DFT results

PtLi3Ge2 (space group P-3m1), spin-orbit: if heavy by Eliashberg theory (on r2SCAN's linear response, with PBEsol's spin-orbit correction) → superconducting transition temperature from isotropic Eliashberg theory 0.4 K, anisotropic Eliashberg T_c (r2SCAN, with any spin-orbit correction) 0.4 K, electron-phonon coupling constant λ 0.42, ω_log (r2SCAN, with any SOC correction) 14.2 meV, γ (r2SCAN, with SOC correction if any) 3.74 mJ/(mol K²), defect-free London length λ_L calculated with r2SCAN, including the spin-orbit correction if any 47 nm
Ni3NbTe4 (space group P-43m) by r²SCAN → formation energy per atom -0.27 eV per atom
TiAlN2 (space group P4/mmm) by r²SCAN → elastic tensor component C11 590 GPa, elastic tensor component C12 99.0 GPa, elastic tensor component C13 169 GPa, elastic tensor component C33 459 GPa, elastic tensor component C44 215 GPa, elastic tensor component C66 196 GPa
kyanite-type Al2GeO5 by r²SCAN → atomic volume 9.7 Å³/atom
V4O7 (tetravanadium heptoxide) (space group P-1) by HSE → high-frequency dielectric constant ε_∞ 6.64, RI 2.58, refractive index anisotropy (Δn) 0.354, sub-bandgap reflectance 0.194, electronic dipole polarizability 17.4 Å³ per formula unit
Mg6Bi2AsN (space group Fm-3m) by HSE06 + SOC → Seebeck coefficient at zero doping and 300 K with 1/τ(E) ∝ DOS(E) -618 uV/K, Seebeck coefficient at zero doping and 600 K with 1/τ(E) ∝ DOS(E) -290 uV/K, Seebeck coefficient at zero doping and 900 K with 1/τ(E) ∝ DOS(E) -189 uV/K
Cu10Te4S13 (space group Cm), Sb dopant on a Te site (SbTe), 2a position with (x, y, z) = (0.21, 0, 0.53) by DD-RSH-CAM → (−/0) thermodynamic transition level above the valence band edge 0.52 eV, (−/0) thermodynamic transition level below the conduction band edge 0.96 eV
molybdenite (molybdenum(IV) sulfide) (space group P63/mmc), O–O defect pair (OS–OS) by HSE (remark: shallow levels aren't counted) → q (only stable state) 0 e